According to r2SCAN, of the electrons alone, at long wavelengths, stibioclaudetite (SbAsO₃) (No. 14) has a Δn of 0.135 and a RI of 2.055.